DFT results

compound  symmetry  case  method  result  measured
RbMgBi  P4/nmm  ε_biax = -1.5% in the (110) plane  PBEsol  lowest ω_opt(Γ) (< 0 if imaginary) 51.86 1/cm  -
Ni4Au  R-3m  4 GPa  r2SCAN  lowest ω_opt(Γ) (< 0 if imaginary) 57.00 1/cm  -
Sr6SnPbNF  F-43m  lattice parameters set to Ca6SnPbNF values  PBEsol  lowest ω_opt(Γ) (< 0 if imaginary) 34.67 1/cm  -
Hg2Tl4SeS  P2/m  -  r2SCAN  lowest ω_opt(Γ) (< 0 if imaginary) -27.55 1/cm  -
KSeO2H  P21/m  -  PBEsol  lowest ω_opt(Γ) (< 0 if imaginary) 55.14 1/cm; ⟨ε∞⟩ 3.187; n_avg (long-wavelength limit, mean over directions) 1.785  -
Sb2Al3As5  I-4m2  3 GPa  PBEsol  lowest ω_opt(Γ) (< 0 if imaginary) -33.03 1/cm  -
zincblende zinc(II) sulfide  F-43m  under +6.75% shear between [110] and [001]  PBEsol  lowest ω_opt(Γ) (< 0 if imaginary) 272.3 1/cm; ⟨ε∞⟩ 6.111; n_avg (long-wavelength limit, mean over directions) 2.472  unstrained ZnS (sphalerite, F-43m): electronic permittivity = 5.2; unstrained ZnS (zincblende, F-43m): refractive index = 2.25 (at 10600 nm)
LiSrP  P-6m2  ε_biax = +2.4% in the (11-20) plane  LDA  lowest ω_opt(Γ) (< 0 if imaginary) 117.8 1/cm  -
NaAsS2  C2/c  -  PBEsol  lowest ω_opt(Γ) (< 0 if imaginary) 61.95 1/cm  -
CaCuZnGe2  I-4m2  -  HSE12  lowest ω_opt(Γ) (< 0 if imaginary) 65.36 1/cm  -
Ga3AlAs4  P3m1  -  PBEsol  lowest ω_opt(Γ) (< 0 if imaginary) 47.99 1/cm  -
HfZn2Si  P4/mmm  -  HSE06  lowest ω_opt(Γ) (< 0 if imaginary) 116.4 1/cm  -
Mo2Ru2CoIrSi6  Fmm2  under +3.6% shear between [010] and [001]  PET-OMAD-S (machine-learned potential)  lowest ω_opt(Γ) (< 0 if imaginary) 121.8 1/cm  -
SrCaGe2Se4  P2/m  ε_biax = +2.4% in the (001) plane  PBEsol  lowest ω_opt(Γ) (< 0 if imaginary) -34.85 1/cm  -
Sr2As2O2S3  C2/m  -  MACE-MPA-0 (machine-learned potential)  lowest ω_opt(Γ) (< 0 if imaginary) -153.7 1/cm  -
Mg2HgSSe2  P3m1  -  N12  lowest ω_opt(Γ) (< 0 if imaginary) 35.80 1/cm  -